Calculated properties

With r2SCAN+SOC, we obtain for electron carriers in cubic Zn$_{3}$BeTe$_{4}$ (No. 215) a Seebeck coefficient α for a doping density of 1e+18/cm³ at 900 K of -671 μV/K, a Seebeck coefficient α for a doping density of 1e+19/cm³ at 900 K of -473 μV/K, a Seebeck coefficient α for a doping density of 1e+20/cm³ at 900 K of -284 μV/K and a Seebeck coefficient α for a doping density of 1e+21/cm³ at 900 K of -134 μV/K.